Crystal & Case & Method & Remark & Result \\
\hline
amorphous Al2O3 & O vacancy, mean over sites & HSE & this method missed its lab check; a learned potential made the glass & vertical CTL (+1 → +2) vs. VBM 1.74 eV; vertical charge transition level below the CBM, charge +1 to +2 3.72 eV; vertical CTL (+1 → 0) vs. VBM 5.38 eV; vertical charge transition level below the CBM, charge +1 to 0 0.09 eV; vertical CTL (0 → +1) vs. VBM 1.21 eV; vertical charge transition level below the CBM, charge 0 to +1 4.25 eV \\
amorphous O-Ta (28.6 at.% Ta, balance O) & O vacancy, average over sites & HSE & this method missed its lab check; a learned potential made the glass; only 2 of 12 sites gave a value & vertical CTL (+2 → +1) vs. VBM 4.72 eV; vertical charge transition level below the CBM, charge +2 to +1 0.13 eV; vertical CTL (-1 → -2) vs. VBM 4.93 eV; vertical charge transition level below the CBM, charge -1 to -2 -0.05 eV \\
amorphous O-Y (40 at.% Y, balance O) & interstitial Cu, average over sites & HSE & this method missed its lab check; a learned potential made the glass & vertical CTL (0 → +1) vs. VBM 3.02 eV; vertical charge transition level below the CBM, charge 0 to +1 2.13 eV; vertical CTL (0 → -1) vs. VBM 5.19 eV; vertical charge transition level below the CBM, charge 0 to -1 -0.05 eV; vertical CTL (-1 → 0) vs. VBM 2.52 eV; vertical charge transition level below the CBM, charge -1 to 0 2.63 eV \\
amorphous SiN (atomic ratio Si:N = 42.9:57.1) & Cl replacing N, average over sites & HSE & this method missed its lab check in oxides; a learned potential made the glass; only 1 of 6 sites gave a value & vertical CTL (0 → +1) vs. VBM -0.13 eV; vertical charge transition level below the CBM, charge 0 to +1 4.56 eV; vertical CTL (-1 → 0) vs. VBM 0.56 eV; vertical charge transition level below the CBM, charge -1 to 0 3.63 eV \\
amorphous O-Hf (33.3 at.% Hf, balance O) & H replacing O, average over sites & HSE & this method missed its lab check; a learned potential made the glass; only 3 of 6 sites gave a value & vertical CTL (0 → -1) vs. VBM 5.63 eV; vertical charge transition level below the CBM, charge 0 to -1 0.02 eV; vertical CTL (-1 → 0) vs. VBM 3.66 eV; vertical charge transition level below the CBM, charge -1 to 0 1.98 eV \\
amorphous AlN & interstitial B, mean over sites & HSE & this method missed its lab check in oxides; a learned potential made the glass & vertical CTL (+2 → +3) vs. VBM 0.17 eV; vertical charge transition level below the CBM, charge +2 to +3 3.38 eV; vertical CTL (+2 → +1) vs. VBM 2.94 eV; vertical charge transition level below the CBM, charge +2 to +1 0.60 eV \\
amorphous O-Sr-Ti (20 at.% Sr and 20 at.% Ti, balance O) & Zr replacing Ti, average over sites & HSE & this method missed its lab check; a learned potential made the glass; only 3 of 6 sites gave a value & vertical CTL (+1 → 0) vs. VBM 2.59 eV; vertical charge transition level below the CBM, charge +1 to 0 2.15 eV \\
amorphous HfAl2O5 & Fe on Al's site, mean over sites & HSE & this method missed its lab check; a learned potential made the glass & vertical CTL (+1 → 0) vs. VBM 2.51 eV; vertical charge transition level below the CBM, charge +1 to 0 3.23 eV; vertical CTL (0 → -1) vs. VBM 4.80 eV; vertical charge transition level below the CBM, charge 0 to -1 0.93 eV; vertical CTL (-1 → 0) vs. VBM 2.26 eV; vertical charge transition level below the CBM, charge -1 to 0 3.47 eV \\
amorphous O-La-Si (18.2 at.% La and 18.2 at.% Si, balance O) & Nb replacing La, average over sites & HSE & this method missed its lab check; a learned potential made the glass; only 1 of 6 sites gave a value & vertical CTL (0 → -1) vs. VBM 6.15 eV; vertical charge transition level below the CBM, charge 0 to -1 0.02 eV \\
amorphous O-Ge (33.3 at.% Ge, balance O) & interstitial N, average over sites & HSE & this method missed its lab check; a learned potential made the glass & vertical CTL (+1 → 0) vs. VBM 4.06 eV; vertical charge transition level below the CBM, charge +1 to 0 1.16 eV; vertical CTL (0 → +1) vs. VBM 0.48 eV; vertical charge transition level below the CBM, charge 0 to +1 4.74 eV; vertical CTL (-1 → 0) vs. VBM 1.65 eV; vertical charge transition level below the CBM, charge -1 to 0 3.57 eV \\
amorphous O-Sc (40 at.% Sc, balance O) & interstitial Li, average over sites & HSE & this method missed its lab check; a learned potential made the glass; only 2 of 6 sites gave a value & vertical CTL (0 → +1) vs. VBM 3.59 eV; vertical charge transition level below the CBM, charge 0 to +1 1.83 eV \\
amorphous O-Ti (33.3 at.% Ti, balance O) & C replacing O, average over sites & HSE & this method missed its lab check; a learned potential made the glass; only 2 of 6 sites gave a value & vertical CTL (-1 → 0) vs. VBM 1.43 eV; vertical charge transition level below the CBM, charge -1 to 0 2.77 eV; vertical CTL (-1 → -2) vs. VBM 3.72 eV; vertical charge transition level below the CBM, charge -1 to -2 0.49 eV \\